{"formula": "GaPtCuO4", "sg": "Imma, orthorhombic", "xc": "r²SCAN", "rms atomic displacement of copper per Cartesian direction at 298 K [Å]": 0.105, "rms atomic displacement of platinum per Cartesian direction at 298 K [Å]": 0.053, "rms atomic displacement of gallium per Cartesian direction at 298 K [Å]": 0.065, "rms atomic displacement of oxygen per Cartesian direction at 298 K [Å]": 0.070}